According to HSE06, trigonal Ba$_2$GeTe$_3$ in P$\bar{3}$m1, no. 164 has a volume of the unit cell (6 atoms) of 225.6 Å³.
According to PBEsol, hexagonal Zr$_2$NbB$_6$ in P6/mmm, no. 191 has a unit-cell volume of 87.49 Å³ and a number of atoms in the cell of 9.
At the GFN1-xTB (tight binding) level, monoclinic SnGe$_6$C in Pm, no. 6 shows a unit-cell volume of 176.5 Å³ and a number of atoms in the cell of 8.
At the PBE level, orthorhombic Ca$_2$V$_2$O$_5$ in Pbam, no. 55 (remark: not the ground state) shows a volume of the unit cell (Z = 2) of 214.9 Å³.
According to r²SCAN, monoclinic Mn$_2$(NH$_3$)S$_2$ in P2$_1$/m, no. 11 has a unit-cell volume of 241.3 Å³ and a number of formula units Z of 2.
At the PBE level, monoclinic CoNiGeSi in P2$_1$, no. 4 shows a volume of the conventional unit cell of 96.02 Å³ and a number of formula units Z of 2.
According to vdW-DF-C09, tetragonal HfZrSe$_4$ in P$\bar{4}$m2, no. 115 has a unit-cell volume of 141.1 Å³ and a number of formula units Z of 1.
According to HSE06, Ba2NaO3 in Immm has a unit cell volume of 221.3 Å³ and a number of atoms in the cell of 12.
At the r²SCAN level, tetragonal CuTlAs in P4/nmm, no. 129 shows a volume of the unit cell (6 atoms) of 132.5 Å³.
According to MACE-MPA-0 (machine-learned potential), orthorhombic Mn$_2$SnPb$_3$ in Fmm2, no. 42 has a cell volume V (Z = 4) of 566.7 Å³ and a volume per atom of 23.61 Å³.
At the PBEsol level, Ge3SnC4 in Pm shows a volume of the unit cell of 112.0 Å³, a number of atoms in the cell of 8 and a volume per atom of 14.00 Å³.
According to PET-OMat-S (machine-learned potential), tetragonal CdAg$_2$VS$_4$ in I$\bar{4}$, no. 82 has a cell volume V of 372.2 Å³, a number of atoms in the cell of 16 and a volume per atom of 23.26 Å³.
At the r²SCAN level, trigonal Zr$_6$CO$_2$ in P$\bar{3}$1m, no. 162 shows a cell volume (Z = 1) of 146.3 Å³.
At the PBEsol level, orthorhombic YLu$_3$S$_3$O$_4$ in Amm2, no. 38 shows a cell volume (22 atoms) of 347.3 Å³.
At the r²SCAN level, tetragonal AlPt in P4/mmm, no. 123 shows a volume of the conventional unit cell of 28.83 Å³ and a number of formula units Z of 1.
According to HSE06, tetragonal Ra$_2$TeF$_2$ in I4/mmm, no. 139 has a conventional cell volume (Z = 2) of 291.9 Å³.
According to HSE06, tetragonal Ta$_3$W$_2$Cu in P4/mmm, no. 123 has a volume of the unit cell (Z = 1) of 97.95 Å³.
At the LDA level, orthorhombic ordered Ge$_{0.75}$Si$_{0.25}$ in Pmma, no. 51 shows a unit-cell volume of 169.5 Å³ and a number of atoms in the cell of 8.
At the r²SCAN level, Sr4O2(SO4)S in P1 shows a volume of the unit cell (Z = 6) of 1300 Å³.
At the PBEsol level, monoclinic Pt$_2$Pd$_2$GeSi$_3$ in Pm, no. 6 shows a volume of the unit cell of 120.3 Å³ and a number of atoms in the cell of 8.
At the MACE-MPA-0 (machine-learned potential) level, tetragonal Pd$_2$Pt$_2$Al in I4/mmm, no. 139 shows a unit cell volume of 149.6 Å³ and a number of formula units Z of 2.
At the r2SCAN+rVV10 level, RbBaAlF6 in P3m1 shows a volume of the conventional unit cell of 124.4 Å³, a number of atoms in the cell of 9 and a volume per atom of 13.82 Å³.
According to r²SCAN, tetragonal CaPtN in P4$_2$/mmc, no. 131 has a volume of the conventional unit cell of 100.9 Å³ and a number of atoms in the cell of 6.
According to PET-MAD-S 1.6 (machine-learned potential), wurtsalt ZnZrN2 in P3m1 has a unit cell volume (4 atoms) of 48.95 Å³ and a volume per atom of 12.24 Å³.